Calculated properties

LaIrCu(101) surface (Imma, orthorhombic) by DFT (r2SCAN) -> surface formation energy 1.26 J/m2
Cs$_{2}$BaI$_{4}$(3$\bar{1}$$\bar{2}$1) surface (R$\bar{3}$, rhombohedral) by DFT (r2SCAN) -> surface formation energy 0.12 J/m2
WCrSi4 (P6422), (0001) surface, no spin by DFT (r2SCAN) (remark: may be polar) -> surface formation energy 2.04 J/m2
Li3Sr3La5O12 (Pm), (100) surface by DFT (r2SCAN) -> surface formation energy 0.95 J/m2
SrPdP (I41md), (100) surface, 10.5 Å film by hybrid DFT (HSE06) (remark: doubtful: it includes the strain energy of another functional's geometry) -> surface formation energy 1.03 J/m2
GdIBr$_{2}$(001) surface (C2/m, monoclinic) by r2SCAN+rVV10 -> surface formation energy 0.09 J/m2
W6Fe7 (R-3m), (01-12) surface, ending in W2Fe2 over Fe by DFT (r2SCAN) -> surface formation energy 3.00 J/m2
CoPdNi2 (I-4m2), (100) surface, 5.4 Å film by EAM (force field) -> surface formation energy 1.77 J/m2
GaAlP$_{2}$(001) surface (P$\bar{4}$m2, tetragonal), top layer a half-occupied layer of Ga, then P by DFT (r2SCAN) -> surface formation energy 1.21 J/m2
MgFe2PdO6 (Pna21), (001) surface by r2SCAN+U (remark: may be polar) -> surface formation energy 1.05 J/m2
Os$_{4}$ZnAl$_{6}$Si(100) surface (P2, monoclinic) by DFT (r2SCAN) -> surface formation energy 2.52 J/m2
Pu2Pd2In (P4/mbm), (100) surface, 11.1 Å film by DFT-LDA (remark: not the ground state) -> surface formation energy 1.54 J/m2
δ-Cr(210) surface, NM calculation by DFT (r2SCAN) -> surface formation energy 3.70 J/m2; vs experiment: Cr (bcc, Im-3m): mean surface energy = 2.2 J/m²
Li$_{7}$CaBi(20$\bar{2}$3) surface (P3m1, trigonal) by r2SCAN+rVV10 -> surface formation energy 0.53 J/m2
Zr$_{4}$TaAl$_{3}$(211) surface (I4/mcm, tetragonal) by DFT (r2SCAN) -> surface formation energy 1.98 J/m2
TlSe-type InGaTe$_{2}$(110) surface (I4/mcm, tetragonal) by RPBE (remark: may be polar) -> surface formation energy 0.21 J/m2